{"formula": "ε-InSe", "case": "atomically thin sheet, layer count 1", "xc": "PET-MAD-S 1.6+D3(BJ) (machine-learned potential)", "cleavage energy [J/m2]": 0.30}